DFT results

rubidium calcium hydride in Pm-3m was studied in HSE06, where its calculated least direct gap equals 4.46 eV and its calculated band gap with spin-orbit coupling equals 4.45 eV. Within LDA, SnPb12Si in R3m is found to have a density of states within about 0.4 eV of the Fermi level of 0.300 states/eV per atom.